First-principles data

Task: estimate the PBEsol result for BaAu3Si (space group #107).
Answer: volume of the unit cell 218.5 Å³ and number of atoms in the cell 10

Q: What does SevenNet-0 (machine-learned potential) give for MgZr3Ir2NiZn2 (space group Amm2) (remark: doubtful: it relaxed to a cell whose proportions differ from the given one's by over 8%)?
A: The volume of the unit cell is 312.6 Å³ and the number of formula units Z is 2.

Q: What does PBE give for Pr3CdC (space group Pm-3m)?
A: The volume of the unit cell (5 atoms) is 128.7 Å³.

Q: What does MS0 give for BeZnTe2 (space group I-42d)?
A: The volume of the unit cell (16 atoms) is 402.1 Å³.